Calculated properties

According to r2SCAN meta-GGA, Ba₂LaAg₅S₆ [C2/m] (300 K) has a median phonon MFP for thermal transport of 7.4 nm, a median vg of heat-carrying phonons of 1.7 km s⁻¹ and a median phonon lifetime (heat-carrying modes) of 4.5 ps. According to r2SCAN meta-GGA, YAgCr₂O₈ [I4̄] has a me* of 1.70 m0. According to r2SCAN meta-GGA, RbBe₂(BO₃)F₂ [R32] has a G of 39.5 GPa, an elastic modulus of 95.8 GPa, a Poisson ratio of 0.21, a ρ of 2.96 g/cm³, a B of 33.9 GPa and an elastic anisotropy index Aᵁ of 5.0. According to r2SCAN with HSE06 band edges, Gd on Al's site in wurtzite AlN [P63mc] (remark: 4f levels left out) has a (+/0) defect level above the top of the valence band of 0.56 eV and a donor ionization energy (+/0) of 5.03 eV. According to r2SCAN+U, BaSr₂Mn₂Si₄O₁₄ [C2] has a phonon cutoff frequency of 1076 cm-1, a highest LO phonon frequency at Γ of 1076 cm-1, an average phonon frequency of 437 cm-1, a Debye temp. (from avg. phonon frequency) of 838 K, a largest gap in the phonon spectrum of 136 cm-1 and a zero-point vibrational energy (ZPVE) of 81.2 meV/atom. According to r2SCAN meta-GGA, Zr₂Mn₃Ni [P6₃/mmc] has a max. atomic moment of 3.29 μ_B, a magnetisation μ0M of 0.94 T, an absolute spin polarisation at the Fermi level of 51 % and an energy of the lowest non-ferromagnetic order relative to the ferromagnetic state of 22 meV per magnetic atom. According to r2SCAN meta-GGA, He in an interstitial position in BaAu₂Zn₃ [C2/m] has a binding energy of a single interstitial He atom of -0.56 eV, a volume change on inserting one He atom of 7.0 Å³ and a change in the cell's net magnetic moment due to a single helium interstitial of 0.00 μ_B. At the r2SCAN meta-GGA level, MgHfPtCu [F4̄3m] shows a wavelength of the reflectance dip of 560 nm and a reflectance at the dip of 32 %. According to r2SCAN meta-GGA, Ca₅Au₃ [I4/mcm] has a total DOS at the Fermi energy calculated with SOC of 0.57 per eV per atom. At the SCAN level, 1T-PtS₂ shows a calculated smallest direct gap of 1.49 eV. According to r2SCAN meta-GGA, CuAu [Pm3̄m] has a density of states at the Fermi level of 0.28 per eV per atom. According to r2SCAN meta-GGA, Er₃Co₂Ge₄ [C2/m] has a net magnetic moment excluding 4f moments of 0.00 μB per formula unit. According to DFT (PBEsol), strontiofluorite (SrF₂) (shear strain of +3% between the [001] and [110] directions) has an energy difference ΔE with respect to the unstrained lattice of 1.212 meV/atom and a σ_shear of 0.940 GPa. According to PBEsol+SOC, NbNi₂Cu [P4/mmm] (lattice fixed to that of NbIr₂Cu) has a D(E) averaged from about 0.2 eV below to about 0.2 eV above EF of 1.684 states/eV per atom, a highest spin magnetic moment among all atomic sites of 0.448 μ_B and a maximum magnitude of the site-projected orbital moment of 0.025 μ_B. At the r2SCAN meta-GGA level, ZrNiCuAl [F4̄3m] shows an optical absorption per unit volume of a small spherical particle in water between 400 and 700 nm of 13 μm²/μm³ and an optical absorption per unit volume of a small spherical particle in water between 700 and 1350 nm of 5.9 μm²/μm³. At the HSE06 hybrid DFT level, Mg₃PdO₂(BO₃)₂ [C2/m] shows a calculated electronic band gap of 2.93 eV.